Computed values

Task: estimate the GGA-PBEsol result for Sc4CSeS2 (F222, no. 22).
Answer: unit-cell volume (32 atoms) 536.2 Å³

Q: What does r2SCAN+U+rVV10 give for Cu13O7 (C2/c)?
A: The unit-cell volume (80 atoms) is 1006 Å³.

Q: What does LAK give for the La-Pt compound LaPt5 (P6/mmm, no. 191)?
A: The unit-cell volume is 116.9 Å³ and the number of formula units Z is 1.

Q: What does GGA-PBEsol give for K2AgGaF6 (Fm-3m)?
A: The unit-cell volume (40 atoms) is 624.2 Å³.

Task: estimate the GFN1-xTB (tight binding) result for rutile TiO2 (P42/mnm).
Answer: unit-cell volume 55.62 Å³, number of atoms in the cell 6 and volume per atom 9.270 Å³

Q: What does PET-MAD-S 1.6 (machine-learned potential) give for MoCs2O2S2 (C2/c, no. 15)?
A: The unit-cell volume (Z = 4) is 808.4 Å³ and the volume per atom is 28.87 Å³.

Q: What does PET-OMat-S (machine-learned potential) give for NaGeAs (P63mc, no. 186)?
A: The unit-cell volume is 146.2 Å³ and the number of atoms in the cell is 6.

Q: What does GGA-PBE give for V2AlB6 (R-3m)?
A: The unit-cell volume (hexagonal axes, Z = 3) is 216.3 Å³.

Task: estimate the r²SCAN result for the Sr-Pd-Ga compound Sr2Pd2Ga (Fdd2, no. 43).
Answer: unit-cell volume (40 atoms) 971.2 Å³

Task: estimate the r²SCAN result for La2Rh2PdSi3 (Amm2).
Answer: unit-cell volume 305.8 Å³ and number of formula units Z 2

Q: What does MACE-MPA-0 (machine-learned potential) give for ZnSiPSb (Cc)?
A: The unit-cell volume (16 atoms) is 373.7 Å³.

Q: What does GGA-PBE give for PbSnSeS (P4/mmm, no. 123)?
A: The unit-cell volume (4 atoms) is 110.1 Å³ and the volume per atom is 27.53 Å³.